According to r2SCAN, the 197Au Mössbauer spectrum of magnesium gold germanide MgAuGe (space group No. 216) has an Au quadrupole splitting of 0.00 mm/s.